rhombohedral YHI₂ (R3m, no. 160)
functional: r2SCAN+rVV10
exfoliation energy: 14.9 meV/Å^2
exfoliation energy E_exf: 51 meV per atom
single-layer ionisation potential: 6.35 eV

tetragonal ZnMn₄S₅ (I4̄m2, no. 119)
functional: r²SCAN
E_f: -1.09 eV atom⁻¹

tetragonal Sr₁₀Ge₆F (I4̄2m, no. 121)
functional: r²SCAN
intraband plasma frequency: 1.26 eV
Fermi-surface rms average of vF: 1.94 ×10⁵ m/s
ρ0λ product: 68.6 ×10⁻¹⁶ Ω m²
lowest free-carrier plasma energy: 0.54 eV
maximum plasma energy ħω_p: 1.49 eV
ρλ product along the best axis: 50.1 ×10⁻¹⁶ Ω m²

tetragonal ordered Cd₀.₅Hg₀.₂₅Zn₀.₂₅Se (P4̄m2, no. 115)
functional: GGA-PBEsol
remark: without LO-TO splitting
highest Γ-point phonon frequency: 204 cm^-1

triclinic CeHf₃O₈ (P1, no. 1)
functional: r²SCAN
wavenumber of the most intense infrared band: 338 cm^-1
band strength A of the most intense IR absorption: 2115 km/mol
total IR intensity: 13472 km/mol
frequency of the highest polar LO mode: 751 cm^-1

rhombohedral CoCmO₃ (R3̄c, no. 167)
functional: r2SCAN+U
theoretical density: 10.92 g/cm3
total magnetization: 0.00 μB per formula unit
SOC-corrected formation energy: -2.390 eV atom⁻¹

orthorhombic Zr₄CoCu₃ (Pmm2, no. 25), neutral antisite Zr on the Co sublattice, 32-atom cell, chemical potentials of the pure elements
functional: SevenNet-l3i5 (machine-learned potential)
E_form: 1.51 eV

rhombohedral GaSiTe (R3̄m, no. 166), (0001) surface
functional: the study of adsorption in HSE06+D4 (starting from r2SCAN+rVV10's structures)
adsorption energy of hydrogen from HSE06 with the D4 dispersion correction: 1.91 eV

Ni₀.₅Co₀.₅Ta₂O₆ (P4₂/mnm, no. 136), statistically disordered mixed crystal
functional: r2SCAN+U
E_f: -2.81 eV atom⁻¹

monoclinic CsBSe₃ (P2₁/c, no. 14)
functional: r2SCAN+rVV10
bulk modulus B: 18 GPa

triclinic In₂SnS₅ (P1, no. 1), in the unit cell of In₂SnSe₅
functional: r²SCAN
remark: without LO-TO splitting
highest Γ-point phonon frequency: 369 cm^-1

trigonal Sc₂PtAuGe₂ (P3m1, no. 156)
functional: r²SCAN
density of states at the Fermi level: 0.28 per eV per atom

tetragonal MnPdPt₄As (P4/mmm, no. 123)
functional: r²SCAN
bulk modulus B: 200 GPa

tetragonal Mg₃Au₁₃ (P4mm, no. 99)
functional: r²SCAN
volume-specific absorption cross-section σ_abs/V of a small sphere in H₂O (400–700 nm): 27 μm²/μm³
volume-specific absorption cross-section σ_abs/V of a small sphere in H₂O (700–1350 nm): 1.5 μm²/μm³

monoclinic Ta₂Nb₅Mo₄ (C2/m, no. 12)
functional: r²SCAN
intraband plasma frequency: 6.49 eV
Fermi-surface rms average of vF: 5.84 ×10⁵ m/s
ρ0λ product: 7.40 ×10⁻¹⁶ Ω m²
lowest free-carrier plasma energy: 5.61 eV
maximum plasma energy ħω_p: 7.37 eV
ρλ product along the best axis: 5.82 ×10⁻¹⁶ Ω m²

LuTiO3Cl (C2/m), at 600 K
functional: r²SCAN
cubic force at classical thermal amplitudes (% of harmonic): 20
four-phonon percentage of the total scattering rate of heat-carrying phonons: 12
coherences' conductivity κC as a percentage of total lattice thermal conductivity: 26

tetragonal Al₃P₂Sb (I4̄m2, no. 119)
functional: SCAN0
calculated E_gap: 2.42 eV

2H-WS₂ (P6₃/mmc, no. 194), interstitial Ru
functional: HSE
zero-phonon line (ZPL) for electron capture at q = +1: 1.04 eV
reorganisation energy λ for electron capture by a centre of charge +1: 0.13 eV
⟨ħω⟩ (e⁻ capture, initial q = +1): 38 meV
lower bound to the Huang-Rhys S factor for electron capture at a centre in charge state +1: 3.3
classical energy barrier to non-radiative electron capture by the defect in charge state +1: 1.65 eV
photoluminescence peak energy for radiative recombination of a conduction-band electron with the defect in charge state +1: 0.91 eV

monoclinic SrPdZrS₃ (P2₁/m, no. 11)
functional: r²SCAN
bulk modulus B: 70 GPa

amorphous Zr55Si37La8 oxynitride with 21% N
functional: r2SCAN+rVV10
remark: a learned potential made the glass; this method failed its lab check; its conductivities tend to be low
κAF(600 K): 1.00 W/mK

monoclinic Gd₂ZnO₄ (C2/m, no. 12), (311) surface, terminated by Gd₂ZnO over 3 O, from the bulk band edges
functional: HSE
surface ionization potential (IP): 5.78 eV

monoclinic Bi₂NiCrO₆ (P2₁/c, no. 14)
functional: r2SCAN+U
cell volume per atom: 11.6 Å^3/atom

orthorhombic HoIrGe₂ (Immm, no. 71)
functional: r²SCAN
absorptive part ε2 of the interband dielectric function averaged from 800 to 2500 nm: 24

monoclinic Sr₃Ag₂Au₄ (C2/m, no. 12)
functional: r²SCAN
width of the energy range where the principal components of Re ε differ in sign: 0.00 eV
absorptive part ε2 of the interband dielectric function averaged from 800 to 2500 nm: 17

InGaP₂ (100) [zincblende (110)] covered by Pd₄Se (100)
functional: r2SCAN+rVV10
minimum atom–atom distance between film and substrate: 2.28 Å

triclinic Sr₃Ga₃N₅ (P1̄, no. 2)
functional: r²SCAN
wavenumber of the most intense infrared band: 432 cm^-1
band strength A of the most intense IR absorption: 2215 km/mol
total IR intensity: 10724 km/mol
frequency of the highest polar LO mode: 717 cm^-1

AgAlS₂ (101) covered by Pt (110)
functional: r2SCAN+rVV10
remark: this method failed a lab check: work of separation
work per unit area to separate the interface into two free surfaces: 2.07 J/m2

rhombohedral ZnIn₂GeO₆ (R3, no. 146)
functional: r²SCAN
wavenumber of the most intense infrared band: 453 cm^-1
band strength A of the most intense IR absorption: 2636 km/mol
total IR intensity: 6994 km/mol
frequency of the highest polar LO mode: 674 cm^-1

trigonal CaAlSiH (P3m1, no. 156)
functional: r²SCAN
energy above the hull (EAH): 5 meV per atom
cohesive energy per atom: 3.64 eV atom⁻¹
theoretical density: 2.29 g/cm3

tetragonal ZrCdAl₂ (P4/mmm, no. 123), in the unit cell of ZrGaAl₂
functional: MACE-MPA-0 (machine-learned potential)
c44: 95.55 GPa
polycrystalline Poisson's ratio ν (Hill average): 0.272
longitudinal sound speed in the polycrystalline material: 6.696 km/s
speed of sound (shear waves, polycrystal): 3.750 km/s
Debye temperature from elastic wave velocities: 483.5 K

La2PdCuAl4 (Amm2)
functional: optB86b-vdW
calculated E_gap: 0.00 eV

orthorhombic Y₂Ag (Pnma, no. 62)
functional: r²SCAN
absorptive part of the interband relative permittivity at 0.5 eV: 50
absorptive part of the interband relative permittivity at 0.75 eV: 33
absorptive part of the interband relative permittivity at 1 eV: 32
absorptive part of the interband relative permittivity at 1.25 eV: 24
absorptive part of the interband relative permittivity at 1.5 eV: 25
absorptive part of the interband relative permittivity at 2 eV: 15